DFT results

- ordered KCdWTe2Br1.5Cl1.5 in R3: r²SCAN with spin-orbit coupling VBM spin splitting (r2SCAN) 502 meV, conduction-band-edge spin splitting calculated with r²SCAN 50 meV, ΔE_valley (VBM, r2SCAN) 502 meV